r²SCAN shifted to the HSE06 gap + SOC gives KLuTe2 (P6_3/mmc, #194) a n∞ of 2.49, an electronic dielectric constant of 6.22, a RI at 589 nm of 2.77, a long-wavelength birefringence of 0.149, a birefringence value (Δn) at λ = 589 nm of 0.257 and a photon energy hν at the 1 per micron onset of direct absorption of 2.76 eV. r²SCAN+rVV10 shifted to the HSE06 gap gives DyRb3Te6Tm2 (C2/m, #12) a n∞ of 2.46, an electronic dielectric constant of 6.06, a RI at 589 nm of 2.73, a long-wavelength birefringence of 0.144, a birefringence value (Δn) at λ = 589 nm of 0.251 and a photon energy hν at the 1 per micron onset of direct absorption of 2.99 eV. r²SCAN+rVV10 shifted to the HSE06 gap predicts that F6H6O2U (C2/m, #12) has a n∞ of 1.44, an electronic dielectric constant of 2.09, a RI at 589 nm of 1.45, a long-wavelength birefringence of 0.061, a birefringence value (Δn) at λ = 589 nm of 0.062 and an Abbe number of 80. r²SCAN+rVV10 shifted to the HSE06 gap predicts that MnSe6Ti2Tl2 (C2/m, #12) has a n∞ of 3.72, an electronic dielectric constant of 13.8, a RI at 589 nm of 3.25, a long-wavelength birefringence of 0.307, a birefringence value (Δn) at λ = 589 nm of 0.176 and a photon energy hν at the 1 per micron onset of direct absorption of 0.99 eV. r²SCAN+rVV10 shifted to the HSE06 gap gives MoS4Te2W2 (P3m1, #156) a n∞ of 3.69, an electronic dielectric constant of 13.6, a RI at 589 nm of 4.33, a long-wavelength birefringence of 0.948, a birefringence value (Δn) at λ = 589 nm of 1.402 and a photon energy hν at the 1 per micron onset of direct absorption of 1.19 eV. r²SCAN shifted to the HSE06 gap gives BBe2F2O3Tl (R32, #155) a n∞ of 1.65, an electronic dielectric constant of 2.71, a RI at 589 nm of 1.67, a long-wavelength birefringence of 0.028, a birefringence value (Δn) at λ = 589 nm of 0.028 and an Abbe number of 47. r²SCAN shifted to the HSE06 gap + SOC gives Bi2O2S (Pnnm, #58) a n∞ of 3.11, an electronic dielectric constant of 9.67, a RI at 589 nm of 3.68, a long-wavelength birefringence of 0.280, a birefringence value (Δn) at λ = 589 nm of 0.544 and a photon energy hν at the 1 per micron onset of direct absorption of 2.10 eV. r²SCAN+U+rVV10 shifted to the HSE06 gap predicts that Ni3(PO4)2·8H2O (C2/m) has a n∞ of 1.63, an electronic dielectric constant of 2.66, a RI at 589 nm of 1.64, a long-wavelength birefringence of 0.032, a birefringence value (Δn) at λ = 589 nm of 0.033 and an Abbe number of 70. As measured, it has a refractive index of 1.632 (arupite, at 589 nm, least principal value). r²SCAN shifted to the HSE06 gap gives CaO6Sr2Te (R-3, #148) a n∞ of 1.82, an electronic dielectric constant of 3.32, a RI at 589 nm of 1.85, a long-wavelength birefringence of 0.016, a birefringence value (Δn) at λ = 589 nm of 0.017 and an Abbe number of 51. r²SCAN+rVV10 shifted to the HSE06 gap gives AlBr5K2 (I4mm, #107) a n∞ of 1.71, an electronic dielectric constant of 2.93, a RI at 589 nm of 1.74, a long-wavelength birefringence of 0.046, a birefringence value (Δn) at λ = 589 nm of 0.051 and an Abbe number of 35. r²SCAN+rVV10 shifted to the HSE06 gap gives C19H14F3OP (P-1) a n∞ of 1.77, an electronic dielectric constant of 3.12, a RI at 589 nm of 1.81, a long-wavelength birefringence of 0.100, a birefringence value (Δn) at λ = 589 nm of 0.113 and an Abbe number of 24. r²SCAN+rVV10 shifted to the HSE06 gap gives DyK3Sc2Te6 (C2/m, #12) a n∞ of 2.57, an electronic dielectric constant of 6.60, a RI at 589 nm of 2.96, a long-wavelength birefringence of 0.225, a birefringence value (Δn) at λ = 589 nm of 0.470 and a photon energy hν at the 1 per micron onset of direct absorption of 2.41 eV. r²SCAN+rVV10 shifted to the HSE06 gap gives BiCO3 (R-3m, #166) a n∞ of 2.34, an electronic dielectric constant of 5.46, a RI at 589 nm of 2.52, a long-wavelength birefringence of 0.219, a birefringence value (Δn) at λ = 589 nm of 0.440 and a photon energy hν at the 1 per micron onset of direct absorption of 2.65 eV. r²SCAN shifted to the HSE06 gap + SOC gives Br2ClCsTl2 (I4/mmm, #139) a n∞ of 2.00, an electronic dielectric constant of 4.01, a RI at 589 nm of 2.10, a long-wavelength birefringence of 0.047, a birefringence value (Δn) at λ = 589 nm of 0.076 and an Abbe number of 12. r²SCAN+U shifted to the HSE06 gap predicts that AlCrO6U (P-31c, #163) has a n∞ of 2.29, an electronic dielectric constant of 5.22, a RI at 589 nm of 2.41, a long-wavelength birefringence of 0.037, a birefringence value (Δn) at λ = 589 nm of 0.060 and a photon energy hν at the 1 per micron onset of direct absorption of 2.72 eV. r²SCAN shifted to the HSE06 gap gives beta-F6Na2Th a n∞ of 1.49, an electronic dielectric constant of 2.23, a RI at 589 nm of 1.50, a long-wavelength birefringence of 0.004, a birefringence value (Δn) at λ = 589 nm of 0.004 and an Abbe number of 94. r²SCAN shifted to the HSE06 gap gives Al2S14SiY6 (P3, #143) a n∞ of 2.49, an electronic dielectric constant of 6.18, a RI at 589 nm of 2.61, a long-wavelength birefringence of 0.015, a birefringence value (Δn) at λ = 589 nm of 0.016 and an Abbe number of 16.